Simulation summary

LiSbS (P21/m) by DFT (LDA) → formation energy per atom -0.79 eV/atom
monoclinic Mo25As19 (Cm) by DFT-r2SCAN → formation energy per atom -0.25 eV/atom
Sr3Au4 (Immm) by DFT-r2SCAN → formation energy per atom -0.81 eV/atom
rhombohedral InCu2N (R-3m) by DFT (LDA) (remark: doubtful: it includes the strain energy of another functional's geometry) → formation energy per atom 0.43 eV/atom
YHgSTe (R-3m) by r2SCAN+rVV10 → formation energy per atom -1.25 eV/atom
orthorhombic LiSr2Si (Amm2) by MACE-MPA-0 (machine-learned potential) (remark: doubtful: it relaxed to a cell whose proportions differ from the given one's by over 8%) → formation energy per atom -0.21 eV/atom
C16H11BrO (Pc) by r2SCAN+rVV10 → formation energy per atom -0.03 eV/atom
W5As4 (I4/m) by DFT-r2SCAN → formation energy per atom -0.04 eV/atom